La$_2$Sn$_2$SiO$_9$ (C2/m, #12); DFT-r2SCAN; cell volume V (56 atoms) 751.0 Å³; volume per atom 13.41 Å³
Ag$_2$AlBS$_4$ (C2, #5); DFT-r2SCAN; volume of the conventional unit cell (16 atoms) 297.5 Å³
Cs$_2$SrSn$_4$ intermetallic (P2$_1$/m, #11); DFT-r2SCAN; unit-cell volume (14 atoms) 601.4 Å³; volume per atom 42.96 Å³
NiRhAl$_2$ intermetallic (P4/mmm, #123); DFT-r2SCAN; unit cell volume 50.07 Å³; number of formula units Z 1
LiNbO3-type LiTaO$_3$; SevenNet-0 (machine-learned potential); unit cell volume (hexagonal axes, 30 atoms) 326.5 Å³; volume per atom 10.88 Å³
B3Sb2As (Imm2); DFT-PBEsol; unit cell volume (Z = 2) 197.0 Å³
Fr$_2$SbH (Cmcm, #63); r2SCAN+rVV10; volume of the unit cell 641.1 Å³; number of formula units Z 4
MgIrCuZn (Pmmm); DFT-r2SCAN; unit-cell volume 55.04 Å³; number of formula units Z 1
TaVIr$_2$ intermetallic (P4/mmm, #123); PET-OMat-S (machine-learned potential); conventional cell volume 59.93 Å³; number of formula units Z 1
PbTeO$_3$ (P2$_1$/c, #14); rev-vdW-DF2; unit-cell volume (20 atoms) 353.0 Å³; volume per atom 17.65 Å³
YZrPt4 (F-43m); SevenNet-l3i5 (machine-learned potential); cell volume V (24 atoms) 442.7 Å³
LiCaHSiO$_4$ (P2$_1$, #4); MACE-MPA-0+D3(BJ) (machine-learned potential); unit cell volume (Z = 2) 173.0 Å³
Na$_2$H$_3$ (sodium hydride) (R$\bar{3}$c, #167); DFT-PBEsol; unit cell volume (hexagonal axes) 397.5 Å³; number of atoms in the cell 30
YPd5Tl2 (I4/mmm); DFT-r2SCAN; conventional cell volume 289.8 Å³; number of formula units Z 2; volume per atom 18.11 Å³
Au$_5$NiAs (gold nickel arsenide) (P4/mmm, #123); PET-OMat-S (machine-learned potential); unit cell volume (Z = 1) 127.2 Å³; volume per atom 18.17 Å³
Pd$_2$Cd$_5$In intermetallic (P3m1, #156); N12; unit cell volume 159.6 Å³; number of atoms in the cell 8
Li$_2$CdSiSe$_3$Te (Cm, #8); DFT-PBEsol; unit-cell volume 398.1 Å³; number of formula units Z 2; volume per atom 24.88 Å³
InTa6Si6N15 (P-62m); DFT-r2SCAN; volume of the conventional unit cell (28 atoms) 339.6 Å³; volume per atom 12.13 Å³
Si; PET-OMat-S (machine-learned potential); unit-cell volume (8 atoms) 163.3 Å³
B$_5$As$_2$P$_3$ (R3m, #160); DFT (LDA); volume of the conventional unit cell (hexagonal axes) 362.1 Å³; number of formula units Z 3
C$_4$H$_4$N$_6$O$_5$ (P2$_1$/c, #14); rVV10; conventional cell volume 727.9 Å³; number of formula units Z 4; volume per atom 9.577 Å³
BaCu$_2$O$_2$ (barium copper oxide) (I4/mmm, #139); DFT-PBEsol; volume of the conventional unit cell (Z = 2) 133.9 Å³
Hf$_2$Zr$_3$NbN$_6$ (hafnium zirconium niobium nitride) (P$\bar{6}$m2, #187); DFT-PBEsol; volume of the unit cell 137.0 Å³; number of atoms in the cell 12
MoSe$_3$ (molybdenum selenide) (Cmcm, #63); DFT (LDA); cell volume V 377.4 Å³; number of atoms in the cell 16; volume per atom 23.59 Å³